Computed values

When monoclinic LaBS3 [C2/m] is calculated with r²SCAN, the hole effective mass at 16° from [10−1] is 0.39 m₀, the hole effective mass along b is 1.9 m₀ and the hole effective mass at 26° from [101] is 7.1 m₀.
When orthorhombic Au5SnAs2 [Immm] is calculated with MACE-MPA-0 (machine-learned potential) (remark: doubtful: it relaxed to a cell whose proportions differ from the given one's by over 8%), the formation energy from the elements is 0.05 eV per atom.
When orthorhombic PrIrGe [Pnma] is calculated with r²SCAN, the average interband dielectric loss factor ε″ over the 800–2500 nm band is 30.
We ran r²SCAN on trigonal TiVGeSi3 [P3112] and found that its modulus of elasticity in shear is 138 GPa and its Young modulus is 322 GPa.
When orthorhombic silver metavanadate [Cmcm] is calculated with r²SCAN, the average QTAIM atomic volume of Ag is 22.5 Å³, the average QTAIM atomic volume of V is 7.1 Å³ and the average QTAIM atomic volume of O is 15.9 Å³.
When Mo(100) grown on Nb3Ge(100) is calculated with r2SCAN+rVV10, the work of separation is 4.98 J/m², the shortest nearest-neighbor distance across the interface is 2.71 Å and the work function of Mo minus that of Nb3Ge is 0.21 eV.
We ran r²SCAN on MnNi3Al4 [Pmmm] and found that its g(E_F) is 0.41 per eV per atom.
In the lab, AuCl (I41/amd) shows a formation enthalpy of -34.7 kJ/mol (298.15 K). When tetragonal gold(I) chloride [P42/ncm] is calculated with r2SCAN+rVV10, the formation energy from the elements is -0.30 eV per atom.
When orthorhombic K2TiSi3O9·H2O [P212121] is calculated with r²SCAN, the bulk-to-shear modulus ratio is 1.37, the longitudinal wave velocity is 6.47 km s⁻¹, the v_t is 3.94 km s⁻¹, the mean sound speed is 4.35 km s⁻¹, the Θ_D is 555 K and the minimum lattice contribution to the thermal conductivity is 1.5 W m-1 K-1.
When Fddd TiGe2(001) on Fm-3m NdSe(100) is calculated with r2SCAN+rVV10, the work of separation is 1.71 J/m², the shortest nearest-neighbor distance across the interface is 2.83 Å and the work function of TiGe2 minus that of NdSe is 1.77 eV.
We ran r2SCAN+rVV10 on triclinic C14H14CdCl2N2O4 [P-1] and found that its number of 2p electrons per nitrogen atom in filled states is 4.1, its centroid of the occupied N 2p PDOS (E_VBM = 0) is -5.98 eV, its number of 1s electrons per hydrogen atom in filled states is 0.6, its centroid of the occupied H 1s PDOS (E_VBM = 0) is -6.42 eV, its number of 4d electrons per cadmium atom in filled states is 10 and its centroid of the occupied Cd 4d PDOS (E_VBM = 0) is -7.40 eV.
In experiments on Al2Te3 (hexagonal, P63mc), the band gap is 2.3 eV. In experiments on Al2Te3 (phase not stated), the band gap is 2.4 eV. We ran HSE06 on Al2Te3 [Cc] and found that its calculated direct gap E_g^dir is 2.23 eV, its calculated band gap including spin-orbit coupling is 1.93 eV and its calculated direct band gap with SOC is 2.08 eV.